r2SCAN predicts that YZr₂Ga₉ (P4/mmm) has a second-order elastic constant C11 of 148 GPa, a second-order elastic constant C12 of 66.7 GPa, a second-order elastic constant C13 of 66.2 GPa, a second-order elastic constant C33 of 145 GPa, a second-order elastic constant C44 of 39.2 GPa and a second-order elastic constant C66 of 38.7 GPa. r2SCAN+rVV10 predicts that cubic TiC(100) covered by B1 NdTe(100) has a work of interfacial separation of 1.18 J/m², a minimum distance across the interface d_min of 2.50 Å and a contact potential difference (CPD) of -1.10 eV. PBEsol predicts that SrRu₂O₆ (P6₃/mcm) has a wavenumber of the lowest-lying optical phonon at the Brillouin zone centre (negative if imaginary) of 56.50 cm-1. r2SCAN predicts that SrPtPuO₆ (P3̄1c) has a saturation magnetisation μ_0M_s of 0.17 T. r2SCAN+U+rVV10 gives O1-nickel(IV) oxide (P3̄m1) a size of the O NMR quadrupolar coupling C_Q of 2.50 MHz and a highest nuclear quadrupole resonance frequency of oxygen of 0.749 MHz. r2SCAN+rVV10 gives amorphous Si53Al47 oxynitride with 24% N (remark: a learned potential made the glass) a ρ of 2.828 g cm⁻³, a modulus of elasticity of 130.322 GPa, a mean cation coordination number of 4.169, a mean nearest-neighbour bond distance of 1.742 Å and an energy of formation from the elements of -2.541 eV/atom. r2SCAN+rVV10 gives GaSe2 (P1) an energy above hull (E_hull) of 82 meV per atom, an E_coh of 3.31 eV/atom and a mass density of 5.08 g cm⁻³. r2SCAN predicts that Ca2NiPdZn (Imm2) has a Tc with μ* = 0.10 of 0.00 K and a Tc with μ* = 0.16 of 0.00 K.